We ran r2SCAN+rVV10 with HSE06 band edges on a film of fcc Pt (110) on cubic SrN₂O₆ (110), coincidence cell 2 (remark: this method failed a lab check: a barrier's change between two metals on one substrate) and found that its electron barrier is 1.66 eV and its hole barrier is 4.12 eV.
When PtSi(110)/Si(111) contact with Sn dopant atoms on interfacial Si sites (1.3×10¹⁴ cm⁻²) is calculated with HSE06 (remark: an idealized interface; the same calculation in r2SCAN failed its lab check), the electron barrier is 0.53 eV and the hole barrier is 0.62 eV.
When the Cd₂SeTe (001)–Dy interface is calculated with r2SCAN with HSE06 band edges (remark: this method failed a lab check: a barrier's change between two contacts on one III–V crystal; this method failed a lab check: a barrier's change between two nitrides or other such compounds on Si or Ge; 4f levels left out), the electron barrier is -0.308 eV and the hole barrier is 1.40 eV.
When a film of cubic LaPt₂ (110) on spinel MgSc₂S₄ (110) is calculated with r2SCAN+rVV10 with HSE06 band edges (remark: this method failed a lab check: a barrier's change between two metals on one substrate), the electron barrier is 0.47 eV and the hole barrier is 2.14 eV.
We ran r2SCAN+rVV10 with HSE06 band edges on a film of cubic TiRu (100) on mullite-type Bi₂Al₄O₉ (010) (remark: this method failed a lab check: a barrier's change between two metals on one substrate) and found that its electron barrier is 0.677 eV and its hole barrier is 3.18 eV.
We ran r2SCAN with HSE06 band edges on the Ge (001)–Er₂Pt interface (remark: this method failed its lab check; 4f levels left out) and found that its electron barrier is 0.26 eV and its hole barrier is 0.39 eV.
When a CuAu (101) coating on zircon-structured HfSiO₄ (101) is calculated with r2SCAN+rVV10 with HSE06 band edges, the electron barrier is 4.13 eV.
We ran r2SCAN with HSE06 band edges on the 4H-SiC (0001̄)–Ta₃Sb interface (remark: this method failed its lab check) and found that its electron barrier is 1.29 eV and its hole barrier is 1.85 eV.
When a film of tetragonal Hf₅Te₄ (110) on cubic SrO (100) is calculated with r2SCAN+rVV10 with HSE06 band edges (remark: this method failed a lab check: a barrier's change between two metals on one substrate), the electron barrier is -0.05 eV and the hole barrier is 4.82 eV.
We ran r2SCAN+rVV10 with HSE06 band edges on a film of monoclinic NbTe₂ (201̄) on tetragonal MgF₂ (101) (remark: this method failed a lab check: a barrier's change between two metals on one substrate) and found that its electron barrier is 4.08 eV and its hole barrier is 5.55 eV.
When TiAl on AlGaAs2(110) is calculated with r2SCAN with HSE06 band edges (remark: this method failed a lab check: a barrier's change between two contacts on one III–V crystal; this method failed a lab check: a barrier's change between two nitrides or other such compounds on Si or Ge), the electron barrier is 0.584 eV and the hole barrier is 1.15 eV.
We ran r2SCAN with HSE06 band edges on Ag3In on CdZnTe2(001) (remark: this method failed its lab check) and found that its electron barrier is 0.68 eV and its hole barrier is 0.80 eV.
We ran r2SCAN with HSE06 band edges on the Si (111)–MoSi₂ interface, with Ir segregation (remark: this method failed its lab check) and found that its electron barrier is 0.68 eV and its hole barrier is 0.44 eV.
When the ZnO (101̄0)–YPt₃ interface is calculated with r2SCAN with HSE06 band edges (remark: this method failed its lab check), the electron barrier is -0.19 eV and the hole barrier is 2.69 eV.
We ran r2SCAN with HSE06 band edges on VNi2Ga on 3C-SiC(001) (remark: this method failed its lab check) and found that its electron barrier is 0.63 eV and its hole barrier is 1.59 eV.
When the H-terminated diamond (001)–TiSi₂ interface is calculated with r2SCAN with HSE06 band edges (remark: this method failed its lab check), the electron barrier is 4.96 eV and the hole barrier is 0.34 eV.